First-principles data

formula  symmetry  method  result
Fr4TlF5  I4  DFT (r2SCAN)  electrons per atom (filled shells, Tl 6s) 1.8; band centre from the valence band top (filled shells, Tl 6s) -2.47 eV; electrons per atom (filled shells, Tl 6p) 0.6; band centre from the valence band top (filled shells, Tl 6p) -2.35 eV; electrons per atom (filled shells, F 2p) 5.8; band centre from the valence band top (filled shells, F 2p) -1.51 eV
VPt2Au  P4/mmm  DFT (r2SCAN)  electrons per atom (filled shells, V 3d) 3.8; band centre from the Fermi level (filled shells, V 3d) -2.19 eV; electrons per atom (filled shells, Pt 5d) 9.0; band centre from the Fermi level (filled shells, Pt 5d) -3.65 eV; electrons per atom (filled shells, Au 5d) 9.7; band centre from the Fermi level (filled shells, Au 5d) -4.33 eV
SrCaIn4O8  R3m  DFT (r2SCAN)  electrons per atom (filled shells, In 5s) 0.6; band centre from the valence band top (filled shells, In 5s) -4.41 eV; electrons per atom (filled shells, In 5p) 0.8; band centre from the valence band top (filled shells, In 5p) -2.58 eV; electrons per atom (filled shells, O 2p) 5.0; band centre from the valence band top (filled shells, O 2p) -1.61 eV
Nb2Ni9Cu  P4/mmm  DFT (r2SCAN)  electrons per atom (filled shells, Nb 4d) 4.4; band centre from the Fermi level (filled shells, Nb 4d) -3.59 eV; electrons per atom (filled shells, Ni 3d) 8.8; band centre from the Fermi level (filled shells, Ni 3d) -2.14 eV; electrons per atom (filled shells, Cu 3d) 9.8; band centre from the Fermi level (filled shells, Cu 3d) -2.62 eV
Cr2B3  Cmcm  DFT (r2SCAN)  electrons per atom (filled shells, Cr 3d) 5.1; band centre from the Fermi level (filled shells, Cr 3d) -2.91 eV; electrons per atom (filled shells, B 2p) 2.6; band centre from the Fermi level (filled shells, B 2p) -5.84 eV
Ni3VS4  P-43m  DFT (r2SCAN)  electrons per atom (filled shells, Ni 3d) 8.7; band centre from the Fermi level (filled shells, Ni 3d) -2.05 eV; electrons per atom (filled shells, V 3d) 4.1; band centre from the Fermi level (filled shells, V 3d) -2.93 eV; electrons per atom (filled shells, S 3p) 4.6; band centre from the Fermi level (filled shells, S 3p) -4.40 eV
Ba2AgNi3F12  C2/m  r2SCAN+U  electrons per atom (filled shells, F 2p) 5.7; band centre from the valence band top (filled shells, F 2p) -3.33 eV
Ba2Ga3Sn  Fmmm  DFT (r2SCAN)  electrons per atom (filled shells, Ba 5p) 6.0; band centre from the Fermi level (filled shells, Ba 5p) -13.80 eV; electrons per atom (filled shells, Ga 4s) 1.2; band centre from the Fermi level (filled shells, Ga 4s) -6.50 eV; electrons per atom (filled shells, Ga 4p) 2.6; band centre from the Fermi level (filled shells, Ga 4p) -2.31 eV
MgFeGe2O6  C2/c  r2SCAN+U  electrons per atom (filled shells, Fe 3d) 6.2; band centre from the valence band top (filled shells, Fe 3d) -3.39 eV; electrons per atom (filled shells, Ge 4s) 0.5; band centre from the valence band top (filled shells, Ge 4s) -9.54 eV; electrons per atom (filled shells, Ge 4p) 1.0; band centre from the valence band top (filled shells, Ge 4p) -6.46 eV
La2Pd4AgSn3  P-4m2  DFT (r2SCAN)  electrons per atom (filled shells, La 5d) 2.0; band centre from the Fermi level (filled shells, La 5d) -2.15 eV; electrons per atom (filled shells, La 4f) 0.1; band centre from the Fermi level (filled shells, La 4f) -1.69 eV; electrons per atom (filled shells, Pd 4d) 9.3; band centre from the Fermi level (filled shells, Pd 4d) -3.15 eV
CoSb2O4  P42/m  r2SCAN+U  electrons per atom (filled shells, O 2p) 5.1; band centre from the valence band top (filled shells, O 2p) -3.59 eV
YZrRuIr  F-43m  DFT (r2SCAN)  electrons per atom (filled shells, Ir 5d) 8.0; band centre from the Fermi level (filled shells, Ir 5d) -3.29 eV
LiAgPa2O6  R3  DFT (r2SCAN)  electrons per atom (filled shells, Ag 4d) 9.8; band centre from the valence band top (filled shells, Ag 4d) -1.72 eV; electrons per atom (filled shells, Pa 6d) 1.6; band centre from the valence band top (filled shells, Pa 6d) -3.49 eV; electrons per atom (filled shells, Pa 5f) 1.5; band centre from the valence band top (filled shells, Pa 5f) -2.08 eV
Y2CoRu3Si4  P-4m2  DFT (r2SCAN)  electrons per atom (filled shells, Y 4d) 2.0; band centre from the Fermi level (filled shells, Y 4d) -2.79 eV; electrons per atom (filled shells, Co 3d) 8.0; band centre from the Fermi level (filled shells, Co 3d) -1.76 eV; electrons per atom (filled shells, Ru 4d) 7.6; band centre from the Fermi level (filled shells, Ru 4d) -2.63 eV
Sr2AcPaP4  P2/m  r2SCAN+rVV10  electrons per atom (filled shells, Ac 6d) 2.0; electrons per atom (filled shells, Ac 5f) 0.4; band centre from the valence band top (filled shells, Ac 5f) -2.48 eV; electrons per atom (filled shells, Pa 6d) 2.9; electrons per atom (filled shells, Pa 5f) 1.6; band centre from the valence band top (filled shells, Pa 5f) -1.03 eV
NbSb3O8  Pc  DFT (r2SCAN)  electrons per atom (filled shells, O 2p) 5.0; band centre from the valence band top (filled shells, O 2p) -3.01 eV